{"compound": "Ga₄SnSb₂Te", "space_group": "I-42m, No. 121", "method": "r2SCAN + SOC", "remark": "The undoped crystal's own electrons and holes change the coefficient by 10 μV/K or more up to 10¹⁸ per cm³ at 600 K and up to 10¹⁹ at 900 K, and the second set's often at heavier doping and lower temperature too. Those values, of which some even have their sign reversed, hang on the gap, and on giving electrons and holes the same relaxation time. r2SCAN usually makes a gap too narrow. HSE06 gives these bands a gap of 0.63 eV", "undoped Seebeck coefficient with scattering by density of states (300 K) [μV/K]": -398, "undoped Seebeck coefficient with scattering by density of states (600 K) [μV/K]": -199, "undoped Seebeck coefficient with scattering by density of states (900 K) [μV/K]": -146}
{"compound": "MgGeAs2", "space_group": "I-42d", "method": "HSE06 + SOC", "undoped Seebeck coefficient with scattering by density of states (900 K) [μV/K]": -793}
{"compound": "Ba₃Te₂Se", "space_group": "P-3m1, No. 164", "method": "r2SCAN + SOC", "undoped Seebeck coefficient with scattering by density of states (900 K) [μV/K]": -484}
{"compound": "PdPS", "space_group": "Pbcn, No. 60", "method": "HSE06 + SOC", "undoped Seebeck coefficient with scattering by density of states (900 K) [μV/K]": -777}
{"compound": "NaBa4Bi3O12", "space_group": "Im-3m", "method": "r2SCAN + SOC", "remark": "The undoped crystal's own electrons and holes change the coefficient by 10 μV/K or more up to 10¹⁸ per cm³ at 900 K, and the second set's often at heavier doping and lower temperature too. Those values hang on the gap, and on giving electrons and holes the same relaxation time. r2SCAN usually makes a gap too narrow. HSE06 gives these bands a gap of 2.13 eV", "undoped Seebeck coefficient with scattering by density of states (900 K) [μV/K]": -596}
{"compound": "K₂Sn₂O₃", "space_group": "I2₁3, No. 199", "method": "r2SCAN + SOC", "undoped Seebeck coefficient with scattering by density of states (900 K) [μV/K]": 766}
{"compound": "ZrNI", "space_group": "R-3m", "method": "r2SCAN + SOC", "remark": "The undoped crystal's own electrons and holes change the coefficient by 10 μV/K or more up to 10¹⁸ per cm³ at 600 K and up to 10¹⁹ at 900 K, and the second set's often at heavier doping and lower temperature too. Those values hang on the gap, and on giving electrons and holes the same relaxation time. r2SCAN usually makes a gap too narrow. HSE06 gives these bands a gap of 1.07 eV", "undoped Seebeck coefficient with scattering by density of states (300 K) [μV/K]": 843, "undoped Seebeck coefficient with scattering by density of states (600 K) [μV/K]": 365, "undoped Seebeck coefficient with scattering by density of states (900 K) [μV/K]": 202}
{"compound": "Li₅Pt₂H₉", "space_group": "I4/mcm, No. 140", "method": "HSE06 + SOC", "undoped Seebeck coefficient with scattering by density of states (600 K) [μV/K]": -651, "undoped Seebeck coefficient with scattering by density of states (900 K) [μV/K]": -458}
{"compound": "LaP₂", "space_group": "Cc, No. 9", "method": "HSE06 + SOC", "undoped Seebeck coefficient with scattering by density of states (600 K) [μV/K]": -573, "undoped Seebeck coefficient with scattering by density of states (900 K) [μV/K]": -488}
{"compound": "Cd8Te7Se", "space_group": "F-43m", "method": "r2SCAN + SOC", "remark": "The undoped crystal's own electrons and holes change the coefficient by 10 μV/K or more up to 10¹⁸ per cm³ at 900 K, and the second set's often at heavier doping and lower temperature too. Those values hang on the gap, and on giving electrons and holes the same relaxation time. r2SCAN usually makes a gap too narrow. HSE06 gives these bands a gap of 1.12 eV", "undoped Seebeck coefficient with scattering by density of states (600 K) [μV/K]": -641, "undoped Seebeck coefficient with scattering by density of states (900 K) [μV/K]": -425}
{"compound": "Cu₂ZnSnS₄", "space_group": "P-42m, No. 111", "method": "r2SCAN + SOC", "remark": "The undoped crystal's own electrons and holes change the coefficient by 10 μV/K or more up to 10¹⁸ per cm³ at 300 K, up to 10²⁰ at 600 K and up to 10²⁰ at 900 K, and the second set's often at heavier doping and lower temperature too. Those values, of which some even have their sign reversed, hang on the gap, and on giving electrons and holes the same relaxation time. r2SCAN usually makes a gap too narrow. HSE06 gives these bands a gap of 0.98 eV", "undoped Seebeck coefficient with scattering by density of states (300 K) [μV/K]": -334, "undoped Seebeck coefficient with scattering by density of states (600 K) [μV/K]": -203, "undoped Seebeck coefficient with scattering by density of states (900 K) [μV/K]": -156}
{"compound": "Sr2SnTe2S2", "space_group": "P21/m", "method": "HSE06 + SOC", "undoped Seebeck coefficient with scattering by density of states (600 K) [μV/K]": -240, "undoped Seebeck coefficient with scattering by density of states (900 K) [μV/K]": -228}